Computed values

r²SCAN predicts that Ta2CrRh [P4/mmm] has an average net Bader charge per Ta atom of 0.75 e, an average net Bader charge per Cr atom of -0.22 e and an average net Bader charge per Rh atom of -1.29 e.

r²SCAN predicts that Hf5AgSn3 [P63/mcm] has an average net Bader charge per Hf atom of 1.10 e, an average net Bader charge per Ag atom of -0.98 e and an average net Bader charge per Sn atom of -1.51 e.

r2SCAN+rVV10 predicts that Sr6Ge2ON [Fm-3m] has an average net Bader charge per Sr atom of 1.34 e, an average net Bader charge per Ge atom of -2.23 e, an average net Bader charge per O atom of -1.56 e and an average net Bader charge per N atom of -2.02 e.

r2SCAN+rVV10 predicts that K4AgPu3Se8 [R-3m] has an average net Bader charge per K atom of 0.79 e, an average net Bader charge per Ag atom of 0.44 e, an average net Bader charge per Pu atom of 1.81 e and an average net Bader charge per Se atom of -1.13 e.